{"formula": "Zn₃MgTeS₃", "sg": "P3m1", "xc": "r2SCAN+rVV10", "unit cell volume [Å³]": 178.1, "number of formula units Z": 1}
{"formula": "AlIn₂Sb₃", "sg": "C2/m", "xc": "PBEsol", "cell volume V (12 atoms) [Å³]": 303.5}
{"formula": "PtPdCo₂", "sg": "P4/mmm", "xc": "EAM (force field)", "unit-cell volume [Å³]": 51.84, "number of atoms in the cell": 4}
{"formula": "Cu₂SrO₂", "sg": "I4₁/amd", "xc": "r²SCAN", "cell volume [Å³]": 292.0, "number of atoms in the cell": 20}
{"formula": "Bi3ScO6", "sg": "Ia-3", "xc": "r²SCAN", "cell volume V (Z = 8) [Å³]": 1260}
{"formula": "Ag₂PAs₂Br", "sg": "Pmn2₁", "xc": "PBE", "unit cell volume (12 atoms) [Å³]": 310.5}
{"formula": "GaAgMg₂Se₄", "sg": "I4̄2m", "xc": "r²SCAN", "unit cell volume [Å³]": 409.4, "number of formula units Z": 2}
{"formula": "InPd₂Ti₂Sb", "sg": "I4̄2d", "xc": "r²SCAN", "cell volume [Å³]": 470.6, "number of formula units Z": 4}
{"formula": "Na₂ZnNbP₃O₁₂", "sg": "Cc", "xc": "HSE06", "unit-cell volume (Z = 4) [Å³]": 973.6, "volume per atom [Å³]": 12.81}
{"formula": "GaInSb2", "sg": "Cm", "xc": "MACE-MPA-0 (machine-learned potential)", "unit cell volume [Å³]": 211.7, "number of atoms in the cell": 8}
{"formula": "BiAlBa₂O₆", "sg": "Fm3̄m", "xc": "HSE06", "cell volume V (Z = 4) [Å³]": 531.5}
{"formula": "MnCaLi₃N₃", "sg": "R3̄", "xc": "r²SCAN", "cell volume V (hexagonal axes) [Å³]": 517.4, "number of atoms in the cell": 48, "volume per atom [Å³]": 10.78}